According to PBEsol, NiCuAl3 (P3m1, No. 156) has a unit cell volume of 69.70 Å³ and a number of atoms in the cell of 5.
At the PET-OMat-S (machine-learned potential) level, TiV3C2P2 (P3m1, No. 156) shows a volume of the unit cell of 91.94 Å³ and a number of formula units Z of 1.
At the PBEsol level, Ba3CaAs2O (P4/mmm, No. 123) shows a volume of the conventional unit cell (Z = 1) of 240.1 Å³.
At the revPBE+D3 level, USi3 (uranium trisilicide) (Pm-3m, No. 221) shows a conventional cell volume of 61.20 Å³ and a number of formula units Z of 1.
According to PBE, Li3Ta2NbO9 (P-3m1, No. 164) has a unit cell volume of 187.2 Å³ and a number of atoms in the cell of 15.
At the MACE-MPA-0 (machine-learned potential) level, Co2Ni2Ga3Hg (Fmmm, No. 69) shows a volume of the unit cell (Z = 4) of 423.7 Å³.
According to PBEsol, Mg2CdHg3Te6 (C2, No. 5) has a volume of the conventional unit cell (24 atoms) of 818.8 Å³.
According to PET-OMAD-S (machine-learned potential), Cu3Ga2Sb (P4/mmm) (remark: doubtful: it relaxed to a cell whose proportions differ from the given one's by over 8%) has a unit cell volume of 92.06 Å³ and a number of formula units Z of 1.